Simulation summary

Calculations on orthorhombic indium oxychloride [Pmmn, orthorhombic] with optB86b-vdW yield a M_tot per f.u. of 0.00 μB.

Calculations on cubic In3Sb5O12 [I-43m, cubic] with r2SCAN meta-GGA yield a magnetic moment of 0.00 μB/formula unit.

With r2SCAN+rVV10, we obtain for CsRbHgCl4 [Ama2] a total spin moment of 0.00 μB/formula unit.

Calculations on orthorhombic LiMnGe2O6 [C222, orthorhombic] with PBE+U yield a M_tot per f.u. of 0.00 μB.